Simulation summary

We ran r2SCAN on LaAuAl$_{5}$ in P4/mmm and found that its E$_{hull}$ is 185 meV/atom, its cohesive energy is 3.95 eV/atom, its DOS at the Fermi level is 0.28 per eV per atom, its unrenormalized Sommerfeld coefficient γ$_{0}$ is 4.69 mJ/(mol K²), its density is 5.56 g cm⁻³ and its heat of formation with spin-orbit effects included is -0.347 eV/atom. When Y$_{5}$Sn$_{2}$Sb$_{2}$ in Cmce is calculated with r²SCAN+rVV10, the E$_{hull}$ is 11 meV/atom, the cohesive energy is 4.92 eV/atom, the DOS at the Fermi level is 0.58 per eV per atom, the unrenormalized Sommerfeld coefficient γ$_{0}$ is 12.33 mJ/(mol K²), the density is 6.07 g cm⁻³ and the heat of formation with spin-orbit effects included is -1.118 eV/atom. When Y$_{2}$MgZn$_{4}$Ga$_{3}$ in P$\bar{4}$m2 is calculated with r2SCAN, the E$_{hull}$ is 37 meV/atom, the cohesive energy is 2.90 eV/atom, the DOS at the Fermi level is 0.29 per eV per atom, the unrenormalized Sommerfeld coefficient γ$_{0}$ is 6.8 mJ/(mol K²) and the density is 6.04 g cm⁻³. We ran r2SCAN on LaRuZn in P21/c and found that its E$_{hull}$ is 65 meV/atom, its cohesive energy is 4.18 eV/atom, its DOS at the Fermi level is 0.50 per eV per atom, its unrenormalized Sommerfeld coefficient γ$_{0}$ is 3.51 mJ/(mol K²) and its density is 7.97 g cm⁻³.